Calculated properties

Sc2Nb2N in P4/nmm was studied in r2SCAN, where its mean atomic volume equals 16 A^3/atom.
Within r2SCAN, Cd2Hg4Zn6Te3Se9 in Fmm2 is found to have a mean atomic volume of 27 A^3/atom.
Mg2AuInS4 in Fmm2 was studied in AM05, where its mean atomic volume equals 24 A^3/atom.
Within r²SCAN+U, Sr3Fe2TeO9 in P-3c1 is found to have a mean atomic volume of 12 A^3/atom.